First-principles data

Calculations on ordered Sc$_{0.375}$In$_{0.375}$Ga$_{0.25}$N in P2/m (+2.4% biaxial strain in the (010) plane, other dimensions held) with DD-r2SCANH yield a calculated E$_{g}$^dir of 2.321 eV. With B3PW91, we obtain for ordered Si$_{0.125}$Ge$_{0.875}$ in P-4m2 (at 4.5 GPa) a calculated E$_{g}$^dir of 1.478 eV. Calculations on Li$_{2}$MoO$_{4}$ in Fd-3m with r2SCAN yield a calculated E$_{g}$^dir of 4.354 eV. Calculations on CuBGeS$_{4}$ in I-4 with WC yield a calculated E$_{g}$^dir of 1.600 eV. With HISS, we obtain for ordered Al$_{0.8}$Ga$_{0.2}$N in Immm a calculated E$_{g}$^dir of 5.634 eV. With HSE06, we obtain for WN$_{2}$ in P-6m2 (+2.4% biaxial strain in the (10-10) plane) a calculated E$_{g}$^dir of 1.746 eV. Calculations on Zr$_{2}$PbGeS$_{6}$Se$_{2}$ in Cm with LDA yield a calculated E$_{g}$^dir of 0.616 eV. With HSE06, we obtain for BaLaO$_{2}$Cl in P4mm a calculated E$_{g}$^dir of 4.906 eV. Calculations on CdSbBr in P21/m with r2SCAN50 yield a calculated E$_{g}$^dir of 3.464 eV. Calculations on Ba3SrFe2O9 in P-3m1 with HSE06 yield a calculated E$_{g}$^dir of 2.424 eV and a highest spin magnetic moment among all atomic sites of 2.710 μ_B. Calculations on ordered Al$_{0.2}$In$_{0.4}$Ga$_{0.4}$N in Immm with HSE06 yield a calculated E$_{g}$^dir of 2.234 eV. With r2SCAN+D3(BJ), we obtain for GaAl$_{2}$NP$_{2}$ in Imm2 (at 6 GPa) a calculated E$_{g}$^dir of 0.860 eV.